* Cs2MoO4 (space group Fddd): r2SCAN total magnetic moment 0.00 μB per formula unit